{"formula": "orthorhombic Mn2CoNi intermetallic", "sg": "Pmmm, #47", "xc": "MEAM (force field)", "conventional cell volume [Å³]": 46.18, "number of atoms in the cell": 4, "volume per atom [Å³]": 11.55}
{"formula": "triclinic Mo2Te3S", "sg": "P-1, #2", "xc": "r2SCAN+D4", "conventional cell volume [Å³]": 296.4, "number of formula units Z": 2}
{"formula": "PbSiF6", "sg": "R-3", "xc": "DFT-r2SCAN", "conventional cell volume (hexagonal axes, 24 atoms) [Å³]": 287.3, "volume per atom [Å³]": 11.97}
{"formula": "orthorhombic Ag4Zn2InGa intermetallic", "sg": "Cmmm, #65", "xc": "PBEsol+D3(BJ)", "conventional cell volume [Å³]": 253.1, "number of formula units Z": 2}
{"formula": "orthorhombic Cs3InSbAs", "sg": "Ima2, #46", "xc": "r2SCAN+rVV10", "conventional cell volume (Z = 4) [Å³]": 1028, "volume per atom [Å³]": 42.83}
{"formula": "hexagonal LaTiSi3 (lanthanum titanium silicide)", "sg": "P63/mmc, #194", "xc": "DFT (LDA)", "conventional cell volume (10 atoms) [Å³]": 183.3}
{"formula": "tetragonal La2ScAlO6 (lanthanum scandium aluminum oxide)", "sg": "P4/mmm, #123", "xc": "DFT-PBEsol", "conventional cell volume [Å³]": 119.0, "number of formula units Z": 1}
{"formula": "cubic Sr2CuSbO6", "sg": "Fm-3m, #225", "xc": "MACE-MPA-0 (machine-learned potential)", "conventional cell volume (Z = 4) [Å³]": 512.6}
{"formula": "hexagonal silver cobalt oxide", "sg": "P63/mmc, #194", "xc": "r2SCAN+U", "conventional cell volume [Å³]": 174.4, "number of atoms in the cell": 16}
{"formula": "C7H9N2NaO6", "sg": "P-1", "xc": "r2SCAN+rVV10", "conventional cell volume (50 atoms) [Å³]": 455.5}
{"formula": "cubic TaW2Mo intermetallic", "sg": "F-43m, #216", "xc": "LAK", "conventional cell volume [Å³]": 267.8, "number of formula units Z": 4}
{"formula": "hexagonal Hf3Ti3CoSeS", "sg": "P-6, #174", "xc": "r2SCAN+SOC", "conventional cell volume [Å³]": 146.7, "number of atoms in the cell": 9}
{"formula": "scheelite-type CaMoO4", "sg": "I41/a", "xc": "optB88-vdW", "conventional cell volume [Å³]": 313.2, "number of atoms in the cell": 24, "volume per atom [Å³]": 13.05}
{"formula": "trigonal InGaP2 (indium gallium phosphide)", "sg": "P3m1, #156", "xc": "MACE-MPA-0 (machine-learned potential)", "conventional cell volume (4 atoms) [Å³]": 95.35}
{"formula": "rhombohedral AgAsO3", "sg": "R-3, #148", "xc": "DFT-r2SCAN", "conventional cell volume (hexagonal axes) [Å³]": 357.6, "number of atoms in the cell": 30}
{"formula": "Fr2Ga2P2O", "sg": "C2/m", "xc": "DFT-PBEsol", "conventional cell volume [Å³]": 351.4, "number of atoms in the cell": 14}